ScFe6Ga6 (space group Immm) / PBEsol+DMFT at 600 K with a fixed double counting, paramagnetic / theoretical paramagnetic-phase band gap from dynamical mean-field theory: 0.0 eV / maximum DMFT instantaneous local moment √⟨m_z²⟩: 2.19 μB / largest PM-state long-lived site magnetic moment along one axis calculated with DMFT: 1.51 μB
Mo5 Nb6 Rh1 (space group No. 71), u: 2.5, j: 0.51, double counting: fixed, kelvin: 600 / PBEsol+DMFT at 600 K with U = 2.5 eV, J = 0.51 eV and a fixed double counting, paramagnetic / theoretical paramagnetic-phase band gap from dynamical mean-field theory: 0.0 eV / mass renormalisation factor within DMFT: 1.10 / Sommerfeld constant per formula unit calculated within DMFT: 17.0 mJ/(mol K²) / largest PM-state long-lived site magnetic moment along one axis calculated with DMFT: 0.10 μB / maximum DMFT instantaneous local moment √⟨m_z²⟩: 1.73 μB
Mn8 Nb3 Sn4 Ta1 (space group No. 221), double counting: fixed, bands: r2scan, kelvin: 600 / r2SCAN+DMFT at 600 K with a fixed double counting, paramagnetic / theoretical paramagnetic-phase band gap from dynamical mean-field theory: 0.0 eV / largest PM-state long-lived site magnetic moment along one axis calculated with DMFT: 0.53 μB / maximum DMFT instantaneous local moment √⟨m_z²⟩: 1.93 μB
Fe1 Ta1 (space group No. 166) / PBEsol+DMFT at 600 K with a fixed double counting, paramagnetic / theoretical paramagnetic-phase band gap from dynamical mean-field theory: 0.0 eV / mass renormalisation factor within DMFT: 1.87 / Sommerfeld constant per formula unit calculated within DMFT: 17.6 mJ/(mol K²) / maximum DMFT instantaneous local moment √⟨m_z²⟩: 1.98 μB / local magnetic moment at long times in dynamical mean-field theory: 0.85 μB
Fe2 Ni1 Se3 (space group No. 167) / PBEsol+DMFT at 600 K with a fixed double counting, paramagnetic / theoretical paramagnetic-phase band gap from dynamical mean-field theory: 0.0 eV / instantaneous local moment (DFT+DMFT): 2.94 μB / local magnetic moment at long times in dynamical mean-field theory: 2.70 μB
Ni1 Pd3 Se1 (space group No. 4), double counting: fixed, bands: pbesol, kelvin: 600 / PBEsol+DMFT at 600 K with a fixed double counting, paramagnetic / theoretical paramagnetic-phase band gap from dynamical mean-field theory: 0.0 eV / mass renormalisation factor within DMFT: 1.92 / Sommerfeld constant per formula unit calculated within DMFT: 14.2 mJ/(mol K²) / largest PM-state long-lived site magnetic moment along one axis calculated with DMFT: 0.44 μB / maximum DMFT instantaneous local moment √⟨m_z²⟩: 1.03 μB
Ti3GaC2 MAX phase / PBEsol+DMFT at 600 K with a fixed double counting, paramagnetic / theoretical paramagnetic-phase band gap from dynamical mean-field theory: 0.0 eV / mass renormalisation factor within DMFT: 1.11 / Sommerfeld constant per formula unit calculated within DMFT: 4.9 mJ/(mol K²) / instantaneous local moment (DFT+DMFT): 1.532 μB / local magnetic moment at long times in dynamical mean-field theory: 0.08 μB
Mg1 Pd2 V4 (space group No. 139), double counting: fixed, bands: pbesol, kelvin: 600 / PBEsol+DMFT at 600 K with a fixed double counting, paramagnetic / theoretical paramagnetic-phase band gap from dynamical mean-field theory: 0.0 eV / mass renormalisation factor within DMFT: 1.30 / Sommerfeld constant per formula unit calculated within DMFT: 19.6 mJ/(mol K²) / largest PM-state long-lived site magnetic moment along one axis calculated with DMFT: 0.41 μB / maximum DMFT instantaneous local moment √⟨m_z²⟩: 2.00 μB
rutile-type ruthenium dioxide, double counting: following, bands: r2scan, kelvin: 600 / r2SCAN+DMFT at 600 K, paramagnetic / theoretical paramagnetic-phase band gap from dynamical mean-field theory: 0.0 eV; vs expt.: RuO2 (rutile, P42/mnm): band gap = 0 eV (metallic, no gap)
Co1 Mn3 Nb2 (space group No. 194), double counting: fixed, bands: r2scan, kelvin: 300 / r2SCAN+DMFT at 300 K with a fixed double counting, paramagnetic / theoretical paramagnetic-phase band gap from dynamical mean-field theory: 0.0 eV / largest PM-state long-lived site magnetic moment along one axis calculated with DMFT: 0.37 μB / maximum DMFT instantaneous local moment √⟨m_z²⟩: 2.13 μB
Li2Sr2Nb3O10 (space group I4/mmm), u: 4.1, double counting: following, bands: pbesol, kelvin: 600 / PBEsol+DMFT at 600 K with U = 4.1 eV, paramagnetic / theoretical paramagnetic-phase band gap from dynamical mean-field theory: 0.0 eV / mass renormalisation factor within DMFT: 1.21 / Sommerfeld constant per formula unit calculated within DMFT: 12.8 mJ/(mol K²) / largest PM-state long-lived site magnetic moment along one axis calculated with DMFT: 0.21 μB / maximum DMFT instantaneous local moment √⟨m_z²⟩: 1.425 μB
Co3 Pd5 (space group No. 123) / PBEsol+DMFT at 600 K with a fixed double counting, paramagnetic / theoretical paramagnetic-phase band gap from dynamical mean-field theory: 0.0 eV / mass renormalisation factor within DMFT: 3.60 / Sommerfeld constant per formula unit calculated within DMFT: 269.7 mJ/(mol K²) / maximum DMFT instantaneous local moment √⟨m_z²⟩: 1.94 μB / largest PM-state long-lived site magnetic moment along one axis calculated with DMFT: 1.70 μB